Formula & Space group & System & Method & Remark & Result \\
\hline
Ba5Sb2O2 & C2/m & - & r2SCAN+rVV10 shifted to the HSE06 gap & - & calculated blueshift of the absorption onset from the bandgap 0.07 eV; optical absorption edge at 10 μm⁻¹ (direct transitions only) 2.12 eV; direct optical absorption coefficient α at λ = 589 nm 9.1 per μm; ideal solar cell efficiency η (thickness L = 0.5 μm, direct absorption) 27.8 % \\
yttrium orthoborate (YBO3) & Cmcm & - & DFT-r2SCAN & - & nearest-neighbour bond length d(B–O) 1.36 angstrom; nearest-neighbour bond length d(Y–O) 2.28 angstrom \\
HgZnSSe & R3m & - & DFT (LDA) & doubtful: it includes the strain energy of another functional's geometry & E_form -0.46 eV/atom \\
GaAs(001) with a TaIr3 overlayer & - & - & r2SCAN with HSE06 band edges & this method failed its lab check & barrier height Φ_Bn 0.63 eV; barrier height Φ_Bp 0.59 eV \\
NiFe3 & R-3m & - & DFT (LDA) & - & net magnetization 1.99 μB per atom \\
Cs3MgMn2Cl9 & R3m & - & r2SCAN+U+rVV10 & - & volume per atom 27.2 Å3/atom \\
Zr6Zn23Si & Fm-3m & - & DFT-r2SCAN & - & n(Zr 4d) per atom summed over filled states 3.8; Zr 4d-band center vs. E_F (occupied states) -2.26 eV; n(Zn 3d) per atom summed over filled states 10; Zn 3d-band center vs. E_F (occupied states) -7.91 eV; n(Si 3p) per atom summed over filled states 3.0; Si 3p-band center vs. E_F (occupied states) -3.05 eV \\
CaZn2(O2)(PO4)2 & C2/c & - & DFT-r2SCAN & - & elastic constant C11 85.8 GPa; elastic constant C12 50.6 GPa; elastic constant C13 34.3 GPa; elastic constant C22 68.4 GPa; elastic constant C23 33.4 GPa; elastic constant C33 87.7 GPa \\
BaSiF6 & R-3m & - & DFT-r2SCAN & - & band gap pressure coefficient 108 meV/GPa; calculated ∂E_g/∂(ln V) -6.74 eV; calculated hydrostatic deformation potential of the lowest direct gap (dE/d ln V) -6.74 eV; bulk modulus under hydrostatic loading 62.3 GPa \\
Li3NpS3 & R-3 & - & DFT-r2SCAN & - & energy separation to the next valence band of the same spin 0.08 eV \\
VCr3Ir4 & I4/mmm & - & r2SCAN + SOC & - & MAE/V -7.73 MJ/m³; E_MCA -1.8 meV per magnetic atom \\
CoAu2Mo2Te5 & P2_1/m & - & r2SCAN+rVV10 & the magnetic order is undecided & maximum local magnetic moment 1.73 μB; net magnetization 0.00 T; magnitude of the spin polarisation of the Fermi-level density of states 0.00 %; energy change from FM to the most stable non-FM ordering -1 meV per magnetic atom \\
1L-WS2/1L-WSe2 & - & - & r2SCAN+rVV10 & - & interlayer binding energy 17.7 meV/Å^2; vertical distance between the layers 3.54 angstrom; interface dipole (ID) 0.0271 eV \\
amorphous Y0.81Al0.19O1.5 & - & - & r2SCAN+rVV10 & a learned potential made the glass; this method failed its lab check; its conductivities tend to be low & κ_AF at 600 K 1.02 W/m·K \\
Ni3Cu3Zn2B & P-62m & - & DFT-r2SCAN & - & CIE L* 82; CIELAB a* (+ red, − green) -5; CIELAB yellow-blue coordinate b* 5; CIELAB chroma C* 7 \\
K3MnCrO8 & R3m & - & DFT-r2SCAN & signs depend on the cell's orientation & r33 (ionic) 1.62 pm/V; r13 (ionic) 0.82 pm/V; r51 (ionic) -0.51 pm/V; r22 (ionic) -0.59 pm/V \\
Pd2PbBi & Cmc21 & (001) surface, slab: large & RPBE & - & hydrogen adsorption energy calculated with the RPBE functional 0.08 eV; adsorption energy of CO calculated with the RPBE functional -0.56 eV; ΔE_H* − ΔE_CO* from RPBE 0.64 eV \\
TiMnO4 & P21/c & - & DFT-PBEsol & - & volume per atom 9.7 Å3/atom \\
matteuccite (NaHSO4·H2O) & - & - & DFT-r2SCAN & signs depend on the cell's orientation & linear electro-optic coefficient r33 1.48 pm/V; linear electro-optic coefficient r53 -1.43 pm/V; linear electro-optic coefficient r31 -1.32 pm/V; linear electro-optic coefficient r62 -1.21 pm/V; linear electro-optic coefficient r21 -1.10 pm/V; linear electro-optic coefficient r23 0.99 pm/V \\
La6NiRu2Cl3 & C2/m & - & r2SCAN+rVV10 & - & R(450 nm) 40 %; R(550 nm) 40 %; R(633 nm) 38 %; R(650 nm) 37 % \\
FrLa2F7 & Cmmm & - & DFT-HSE06 & - & calculated direct band gap 8.13 eV; calculated band gap with SOC 8.05 eV; calculated min. direct gap (incl. SOC) 8.05 eV \\
Sc2Co & I4/mcm & (110) surface, ending in 2 Sc over Sc & DFT-r2SCAN & - & work function φ 3.49 eV \\
Na2CuPuCl8 & P-1 & - & r2SCAN+rVV10 & - & calculated band-gap energy 0.92 eV \\
YCoZn4 & Pmma & - & DFT-r2SCAN & - & net magnetization 0.00 μB per atom \\